{"formula": "AsMnMo", "sg": "P4/nmm, #129", "xc": "PET-OMat-S (machine-learned potential)", "remark": "not the ground state", "VRH shear modulus G [GPa]": 11.15, "E_Hill [GPa]": 32.37, "C11 [GPa]": 117.3, "C12 [GPa]": 93.15, "C13 [GPa]": 87.12, "C33 [GPa]": 276.1}
{"formula": "F8Fe5O2", "sg": "P21/c, #14", "xc": "r2SCAN+U", "O magnetic moment [μB]": -0.15}
{"formula": "MgPdAu4", "sg": "C2/m", "xc": "DFT (r2SCAN)", "bare Drude plasma energy [eV]": 6.73, "lowest principal unscreened plasma frequency [eV]": 6.56, "negative of the ratio of the real to the imaginary part of the permittivity at 633 nm": 0.76, "solar absorptivity of the opaque material [%]": 30, "luminous transmittance T_lum for a 10 nm thin film [%]": 36, "hyperbolic window width [eV]": 0.00}
{"formula": "monoclinic O2Zr", "case": "Sr–Y complex (SrZr–YZr)", "xc": "DFT (r2SCAN)", "lowest obtained energy ΔE_min at 4.56 Å defect spacing and charge -3, measured from the closest-pair configuration [eV]": -0.08}
{"formula": "Rh5Sb3", "sg": "Cmmm", "xc": "DFT (r2SCAN)", "lowest zone-center optical phonon frequency (negative if imaginary) [cm^-1]": -71.15}
{"formula": "Bi3S4", "sg": "C2/m, #12", "xc": "hybrid DFT (HSE06)", "calculated energy band gap [eV]": 0.0}
{"formula": "BrEuI", "sg": "Pnma, #62", "case": "evaluated at temperature T = 300 K", "xc": "r2SCAN+rVV10", "κ_lat [W/m-K]": 0.83, "k_L (no isotope scattering) [W/m-K]": 0.83, "κ_ph with boundary scattering for 100 nm grains [W/m-K]": 0.74, "thermal diffusivity α (lattice only) [mm²/s]": 0.65, "constant-volume volumetric heat capacity ρc_v [MJ/(m³ K)]": 1.28, "anharmonic phonon line width in % of frequency (heat-capacity-weighted average)": 3.2}
{"formula": "TlHg2MnCl8", "sg": "P-1", "xc": "r2SCAN+U+rVV10", "principal component of the electric field gradient at the thallium site [×10²¹ V/m²]": -7.86, "EFG asymmetry parameter η at the Tl site": 0.53}
{"formula": "amorphous B0.49Sr0.27Si0.24Ox", "xc": "r2SCAN+rVV10", "remark": "a learned potential made the glass", "average bond distance [Å]": 1.982, "ΔE_form [eV/atom]": -2.881}
{"formula": "Zn3PAt3", "sg": "Pm", "xc": "r2SCAN+rVV10", "conduction-band effective mass [m_e]": 0.14}
{"formula": "Ba4O12Sn3Y", "sg": "Im-3m, #229", "xc": "DFT (r2SCAN)", "number of 5p electrons per barium atom in filled states": 5.9, "occupied Ba 5p band centre relative to E_F [eV]": -10.44, "number of 4d electrons per yttrium atom in filled states": 1.4, "occupied Y 4d band centre relative to E_F [eV]": -2.26, "number of 5s electrons per tin atom in filled states": 0.6, "occupied Sn 5s band centre relative to E_F [eV]": -6.11}
{"formula": "trirutile-type MgO6Ta2", "case": "[110] axis strained uniaxially by +1.5%", "xc": "hybrid DFT (HSE06)", "conduction-band effective mass [m_e]": 1.58}